First-principles data

When orthorhombic LaTaO4 is calculated with MACE-MPA-0 (machine-learned potential), the unit cell volume (24 atoms) is 337.7 Å³. We ran LDA on BaAs (P-6m2) and found that its unit cell volume is 136.2 Å³ and its number of atoms in the cell is 4.